First-principles data

Within r2SCAN, Sr2Ga3Ge4 (Cmce) is found to have a ΔE_hull of 136 meV per atom, a crystal binding energy relative to isolated atoms of 3.39 eV per atom, a density of states at the Fermi level of 0.32 per eV per atom, a band-structure Sommerfeld coefficient γ_band of 6.84 mJ/(mol K²) and a density of 5.78 g/cm^3. KThCu2P2 (potassium thorium copper phosphide) (No. 164) was studied in r2SCAN, where its ΔE_hull equals 5 meV per atom, its crystal binding energy relative to isolated atoms equals 4.38 eV per atom, its density of states at the Fermi level equals 0.36 per eV per atom, its band-structure Sommerfeld coefficient γ_band equals 5.04 mJ/(mol K²), its density equals 6.06 g/cm^3 and its E_form (SOC) equals -0.818 eV per atom.